DFT results

Sc-Ni-Bi compound Sc2NiBi (Amm2) | PBEsol+DMFT | electronic specific-heat coefficient γ 5.388 mJ/(mol K²)
Y-Cu-Ga compound Y4CuGa3 (P4/mmm) | r2SCAN | E_hull 81 meV per atom | cohesion energy 4.16 eV atom⁻¹ | DOS at the Fermi level 0.60 per eV per atom | bare linear specific-heat coefficient γ_b 11.36 mJ/(mol K²) | D_calc 5.84 g/cm^3
RhPtGe2 (Pmn21) | r2SCAN | E_hull 0.0 meV per atom | cohesion energy 5.29 eV atom⁻¹ | DOS at the Fermi level 0.14 per eV per atom | bare linear specific-heat coefficient γ_b 1.32 mJ/(mol K²) | D_calc 11.7 g/cm^3 | formation energy per atom including spin-orbit coupling -0.552 eV atom⁻¹
Sr-Hf-Ni compound SrHfNi10 (Pmmm) | r2SCAN | E_hull 57 meV per atom | cohesion energy 4.68 eV atom⁻¹ | DOS at the Fermi level 0.76 per eV per atom | bare linear specific-heat coefficient γ_b 21.5 mJ/(mol K²) | D_calc 8.92 g/cm^3 | formation energy per atom including spin-orbit coupling -0.120 eV atom⁻¹